| crystal | symmetry | method | result |
|---|---|---|---|
| BaSr7Pb2Te10 | Amm2 | GGA-PBEsol | unit-cell volume (40 atoms) 1449 Å³ |
| RuCoPdSi6 | Imm2 | GGA-PBE | unit-cell volume (18 atoms) 260.8 Å³ |
| α-diantimony tritelluride | - | MACE-MPA-0+D3(BJ) (machine-learned potential) | unit-cell volume (hexagonal axes, 15 atoms) 472.9 Å³ |
| orthorhombic Al<sub>6</sub>Ru<sub>5</sub> | Immm, orthorhombic | GGA-PBEsol | unit-cell volume 310.7 Å³; number of formula units Z 2; volume per atom 14.12 Å³ |
| YPbPI2 | P-6m2 | r2SCAN+rVV10 | unit-cell volume (5 atoms) 214.6 Å³ |
| Zr3WSe6 | R-3 | N12 | unit-cell volume (hexagonal axes) 621.9 Å³; number of formula units Z 3; volume per atom 20.73 Å³ |
| orthorhombic lutetium oxide bromide | Pmmn, orthorhombic | r2SCAN+D4 | unit-cell volume (Z = 2) 136.8 Å³ |
| GeV2C2Sn | P3m1 | GGA-PBE | unit-cell volume 94.64 Å³; number of formula units Z 1; volume per atom 15.77 Å³ |
| CoSb3 | Im-3 | BLYP | unit-cell volume 811.8 Å³; number of formula units Z 8; volume per atom 25.37 Å³ |
| hexagonal Co<sub>6</sub>HfGe<sub>6</sub> | P6/mmm, hexagonal | GGA-PBE | unit-cell volume 172.4 Å³; number of atoms in the cell 13 |
| tetragonal Ge<sub>2</sub>SiN<sub>4</sub> | I-42d, tetragonal | r²SCAN | unit-cell volume (28 atoms) 299.2 Å³ |
| orthorhombic BiSrKF<sub>6</sub> | Cmcm, orthorhombic | r²SCAN | unit-cell volume (Z = 4) 585.7 Å³; volume per atom 16.27 Å³ |
| orthorhombic Li<sub>2</sub>SiS<sub>3</sub> | Cmc2<sub>1</sub>, orthorhombic | r2SCANh | unit-cell volume (24 atoms) 467.5 Å³ |
| tetragonal AlLuN<sub>2</sub> | P4/mmm, tetragonal | PET-OMat-S (machine-learned potential) | unit-cell volume (4 atoms) 45.69 Å³ |
| orthorhombic AlVLi<sub>2</sub>O<sub>4</sub> | Pmmn, orthorhombic | GGA-PBEsol | unit-cell volume (Z = 2) 154.9 Å³ |
| tetragonal ordered In<sub>0.5</sub>Al<sub>0.5</sub>P | P-4m2, tetragonal | GFN1-xTB (tight binding) | unit-cell volume 95.01 Å³; number of atoms in the cell 4 |
| monoclinic Pb<sub>3</sub>BeS<sub>4</sub> | C2/m, monoclinic | HSE | unit-cell volume (16 atoms) 423.0 Å³ |
| tetragonal Ni<sub>2</sub>RuW | P4/mmm, tetragonal | vdW-DF-cx | unit-cell volume (Z = 1) 49.87 Å³ |
| orthorhombic Ni<sub>2</sub>GeSi | Pmm2, orthorhombic | SevenNet-l3i5 (machine-learned potential) | unit-cell volume 49.83 Å³; number of formula units Z 1 |
| orthorhombic Ag<sub>3</sub>MgBa<sub>4</sub> | Pmm2, orthorhombic | r²SCAN | unit-cell volume (Z = 1) 308.9 Å³; volume per atom 38.61 Å³ |
| trigonal ScGe<sub>2</sub>SbSe<sub>5</sub> | P3m1, trigonal | DFT-LDA | unit-cell volume 204.7 Å³; number of formula units Z 1; volume per atom 22.75 Å³ |
| monoclinic B<sub>3</sub>AsPSb | Cm, monoclinic | PET-OMat-S (machine-learned potential) | unit-cell volume (12 atoms) 173.8 Å³ |
| Cs2MgPbSe3S | Cm | r²SCAN | unit-cell volume 533.3 Å³; number of formula units Z 2 |
| orthorhombic NbSeBr | Imm2, orthorhombic | r2SCAN+rVV10 | unit-cell volume 568.6 Å³; number of atoms in the cell 24 |